orthorhombic InGa₆As₅Sb₂ [Imm2]
functional: r2SCAN
volume of the conventional unit cell (28 atoms): 705.8 Å³
volume per atom: 25.21 Å³

ScGa3Al4N8 [P3m1]
functional: LDA
volume of the conventional unit cell: 178.4 Å³
number of formula units Z: 1